Computed values

AgAlSiS4 (space group I-4) by DFT-PBEsol -> lowest optical phonon at the zone centre (negative if imaginary) 64.84 cm⁻¹, mean electronic relative permittivity 5.731, long-wavelength refractive index (mean over directions) 2.394, birefringence (extraordinary less ordinary index) -0.002
Na4AgPd3O8 (space group C2/m) by DFT-r2SCAN -> computed band gap 0.70 eV
LiTa3N4(001) surface (space group Pmma) by DFT-r2SCAN -> surface energy 2.39 J/m2
PbTe2 (space group Pa-3), holes by r²SCAN + spin-orbit coupling (remark: The undoped crystal's own electrons and holes change the coefficient by 10 μV/K or more up to 10¹⁹ per cm³ at 300 K, up to 10¹⁹ at 600 K and up to 10²⁰ at 900 K, and the second set's often at heavier doping and lower temperature too. Those values hang on the gap, and on giving electrons and holes the same relaxation time. r2SCAN can close a real gap. HSE06 gives these bands no gap) -> highest power factor over relaxation time (with a coefficient of at least 100 microvolt per K, 300 K) 1.7 ×10¹⁰ W/(m K² s), highest power factor over relaxation time (with a coefficient of at least 100 microvolt per K, 600 K) 5.8 ×10¹⁰ W/(m K² s), highest power factor over relaxation time (with a coefficient of at least 100 microvolt per K, 900 K) 13 ×10¹⁰ W/(m K² s)
BaHBrCl (space group Pm), at 2 GPa by DFT-HSE06 -> lowest optical phonon at the zone centre (negative if imaginary) 49.01 cm⁻¹
Bi4FeS7 (space group C2/m), (001) surface, ending in S over Bi, from the bulk band edges by DFT-HSE06 -> surface electron affinity 4.10 eV
Sr2ZnRuO5 (space group Cmc2_1) by DFT-r2SCAN -> electron density of states mass 23 m_e, effective density of conduction states at 300 K 2.8e+21 per cm³, distance to the next conduction band of its spin 0.00 eV, hole mass 2.8 m_e, hole density of states mass 7.7 m_e, effective density of valence states at 300 K 5.4e+20 per cm³
YTlGeI6 (space group P312) by r²SCAN+SOC -> volume 43.7 Å³/atom
LaNiGeSi (space group Cmcm) by DFT-r2SCAN -> reflectance (450 nm) 45 %, reflectance (550 nm) 47 %, reflectance (633 nm) 49 %, reflectance (650 nm) 50 %
Sc3Mg2Pd (space group Cmmm) by DFT-r2SCAN -> mean Bader basin volume (Sc) 15.2 Å³, mean Bader basin volume (Mg) 22.2 Å³, mean Bader basin volume (Pd) 38.4 Å³
BaLa2O4 (space group Pnma), electrons by r²SCAN + spin-orbit coupling -> Seebeck coefficient at 900 K (doping 1e+18 per cm³) -623 μV/K, Seebeck coefficient at 900 K (doping 1e+19 per cm³) -425 μV/K, Seebeck coefficient at 900 K (doping 1e+20 per cm³) -231 μV/K, Seebeck coefficient at 900 K (doping 1e+21 per cm³) -68 μV/K
Ag3MgCl8 (space group C2/m) by r²SCAN+rVV10 -> states at the Fermi level per eV per atom of its element (Ag 4d) 0.51, states at the Fermi level per eV per atom of its element (Cl 3p) 0.37